First-principles data

Ba3Co4Al17 (space group Cmmm) was studied in DFT-r2SCAN, where its magnetic moment per formula unit equals 0.00 μB.
Within HSE06+D3, ThCCl (space group C2/m) is found to have a total magnetic moment per formula unit of 0.00 μ_B.